Simulation summary

Q: What does r²SCAN+rVV10 give for monoclinic Tl3BSe3 [#11]?
A: The electron effective mass along [010] is 0.20 m_e, the electron effective mass at 16° from the a axis is 0.25 m_e and the electron effective mass at 16° from c* is 0.94 m_e.

Task: estimate the r²SCAN+rVV10 result for monoclinic C7H7CuNO6 [#15].
Answer: electron effective mass m_e* at 9° from c 3.1 m_e, conduction-band effective mass 9° off the bc-plane normal 5.3 m_e and electron effective mass along [010] 6.8 m_e

Q: What does r2SCAN give for rhombohedral Cs2MgZnF6 [#166]?
A: The m_e* in the ab plane is 0.55 m_e and the conduction-band effective mass along c is 0.60 m_e.

Q: What does r²SCAN+rVV10 give for monoclinic Li(H2Se)(SeH) [#12]?
A: The electron effective mass at 8° from c* is 0.34 m_e, the electron effective mass along [010] is 0.53 m_e and the electron effective mass at 8° from the a axis is 0.64 m_e.

Q: What does r²SCAN+rVV10 give for AuS2Br2 [P-1]?
A: The electron effective mass at 19° from c* is 0.52 m_e, the electron effective mass along a direction 16° from [1−10] is 1.1 m_e and the electron effective mass along a direction 12° from [110] is 9.4 m_e.

Task: estimate the r²SCAN+rVV10 result for monoclinic SiAsH [#6].
Answer: electron effective mass along [010] 0.10 m_e, conduction-band effective mass 6° off the bc-plane normal 0.62 m_e and electron effective mass m_e* at 6° from c 1.1 m_e

Q: What does r²SCAN+rVV10 give for monoclinic InRhBr6 [#5]?
A: The electron effective mass along a direction 7° from [101] is 0.95 m_e, the electron effective mass along [010] is 3.4 m_e and the electron effective mass along a direction 6° from [10−1] is 11 m_e.

Q: What does r2SCAN give for RbNa2GeF8 [P2/m]?
A: The electron effective mass along a direction 4° from [101] is 6.2 m_e and the electron effective mass along a direction 3° from [10−1] is 45 m_e.